Calculated properties

Hf3TiCN3 (space group Pmmm)
functional: r2SCAN
unit cell volume: 91.00 Å³
number of atoms in the cell: 8
volume per atom: 11.38 Å³

CsAuO2 (space group Cmcm)
functional: MACE-MPA-0 (machine-learned potential)
unit cell volume (16 atoms): 427.7 Å³
volume per atom: 26.73 Å³

CdZn2Sn3S3Se3 (space group P31m, #157)
functional: r2SCAN
unit cell volume (Z = 1): 348.8 Å³

Pb4ZnS4Se (space group R3m)
functional: r2SCAN
unit cell volume (hexagonal axes): 761.4 Å³
number of atoms in the cell: 30
volume per atom: 25.38 Å³

SnHfGeSiO8 (space group P-1, #2)
functional: PBE
unit cell volume: 128.7 Å³
number of formula units Z: 1

CuAgSO4 (space group I-4, #82)
functional: r2SCAN
unit cell volume (Z = 2): 186.6 Å³

rock-salt AgF (space group Fm-3m)
functional: PBEsol
unit cell volume (8 atoms): 116.2 Å³

lithium magnesium uranium sulfide Li2Mg2US6 (space group C2/m, #12)
functional: r2SCAN
unit cell volume (Z = 2): 436.9 Å³
volume per atom: 19.86 Å³

ordered Ba1.5Ca0.5Sb (space group Immm, #71)
functional: r²SCAN+rVV10
unit cell volume (12 atoms): 483.2 Å³
volume per atom: 40.27 Å³

LiTiIrSn intermetallic (space group F-43m, #216)
functional: r2SCAN
unit cell volume: 247.2 Å³
number of atoms in the cell: 16
volume per atom: 15.45 Å³

Mo2FeNi3Si3 (space group Pnma)
functional: r2SCAN
unit cell volume (36 atoms): 443.2 Å³

ScRe2O6 (space group P21/c)
functional: r²SCAN+rVV10
unit cell volume: 199.1 Å³
number of formula units Z: 2

calcium tin telluride CaSn2Te3 (space group P-3m1, #164)
functional: PBEsol
unit cell volume (Z = 1): 188.7 Å³

MgIn2GeN4 (space group I-42m)
functional: r2SCAN
unit cell volume (16 atoms): 217.9 Å³

Ag2HgSnTe2S2 (space group C2)
functional: r²SCAN+rVV10
unit cell volume (Z = 2): 451.0 Å³

Ba3PdV4P8O32 (space group P1, #1)
functional: r²SCAN+U
unit cell volume (Z = 1): 661.9 Å³

CsRbO (space group R3m)
functional: LDA
remark: doubtful: it relaxed to a cell whose proportions differ from the given one's by over 8%
unit cell volume (hexagonal axes, Z = 3): 250.3 Å³
volume per atom: 27.82 Å³

NiBa2SbO6 (space group Fm-3m, #225)
functional: optB88-vdW
unit cell volume: 543.1 Å³
number of formula units Z: 4
volume per atom: 13.58 Å³

CdHg2Se3 (space group C2)
functional: PBEsol
unit cell volume (Z = 2): 303.9 Å³

Hf2Mn3Co intermetallic (space group P6_3/mmc, #194)
functional: r2SCAN
unit cell volume (Z = 2): 184.9 Å³
volume per atom: 15.41 Å³

InTeS2 (space group R-3m, #166)
functional: r2SCAN
unit cell volume (hexagonal axes): 306.8 Å³
number of formula units Z: 3

Sr3NBi (space group P6_3/mmc, #194)
functional: r2SCAN
unit cell volume (Z = 2): 297.5 Å³

Sr2AgAl intermetallic (space group Fm-3m, #225)
functional: LDA
unit cell volume (Z = 4): 444.7 Å³

CaCu2Sn2 intermetallic (space group C2/m, #12)
functional: r²SCAN+rVV10
unit cell volume (10 atoms): 208.2 Å³

rubidium sodium zinc sulfide RbNaZnS2 (space group C2/c, #15)
functional: r2SCAN
unit cell volume (20 atoms): 507.3 Å³
volume per atom: 25.36 Å³

indium gallium selenide InGaSe3 (space group C2/m, #12)
functional: r²SCAN+rVV10
unit cell volume: 528.2 Å³
number of atoms in the cell: 20

Al3BP4 (space group P6_3mc, #186)
functional: r2SCAN
unit cell volume: 289.3 Å³
number of atoms in the cell: 16
volume per atom: 18.08 Å³

CoPd3 (space group Pm-3m)
functional: r2SCAN
unit cell volume (Z = 1): 57.04 Å³
volume per atom: 14.26 Å³

barium yttrium telluride BaYTe2 (space group R-3m, #166)
functional: r²SCAN+rVV10
unit cell volume (hexagonal axes, Z = 3): 416.8 Å³

BiSrBSe4 (space group C2/m, #12)
functional: r²SCAN+rVV10
unit cell volume (Z = 4): 743.4 Å³

InGa2ScN4 (space group P3m1)
functional: PET-OMAD-S (machine-learned potential)
unit cell volume (8 atoms): 104.8 Å³

copper monofluoride (space group I4_1/amd, #141)
functional: r2SCAN
unit cell volume (16 atoms): 220.6 Å³